Calculated properties

| crystal | space group | theory | hole effective mass in the Fröhlich model [mₑ] | Fröhlich-model mass m* of conduction electrons [mₑ] |
|---|---|---|---|---|
| tetragonal Cu2BeSiS4 | I-42m | DFT (r2SCAN) | 0.86 | 0.62 |
| orthorhombic CdGaON | Pca21 | DFT (r2SCAN) | 1.4 | 0.15 |
| NaBa3NbO6 | R-3c | DFT (r2SCAN) | 4.6 | 1.2 |